Simulation summary

Al3Ca on amorphous SiO2; r2SCAN with HSE06 band edges (remark: a learned potential made the glass; doubtful); Schottky barrier height for holes: 5.97 eV
amorphous SiSnO4/GaN interface; r2SCAN with hybrid band edges (remark: a learned potential made the glass); hole tunneling barrier: 2.041 eV
amorphous B0.7Sr0.3O1.35/GaN interface; r2SCAN with hybrid band edges (remark: a learned potential made the glass); hole tunneling barrier: 1.761 eV
crystalline HfNbN2/amorphous HfSiO4 interface, with 4.5 interfacial O atoms per nm²; r2SCAN with HSE06 band edges (remark: a learned potential made the glass; doubtful); Schottky barrier height for holes: 4.055 eV
ML BiOI in contact with Cu (110); r2SCAN+rVV10 with HSE06 band edges (remark: this method failed a lab check: a barrier's change between two contacts, against spectra); Schottky barrier height for holes: 2.681 eV
YSi on InAlP2(001); r2SCAN with HSE06 band edges (remark: this method failed a lab check: a barrier's change between two contacts on one III–V crystal; this method failed a lab check: a barrier's change between two nitrides or other such compounds on Si or Ge); Schottky barrier height for holes: 1.46 eV
largely disordered LuPt/amorphous HfO2 interface, with 7 interfacial O atoms per nm²; r2SCAN with HSE06 band edges (remark: a learned potential made the glass; doubtful); Schottky barrier height for holes: 4.053 eV
Nb3Pt/amorphous HfO2 interface; r2SCAN with HSE06 band edges (remark: a learned potential made the glass; doubtful); Schottky barrier height for holes: 4.06 eV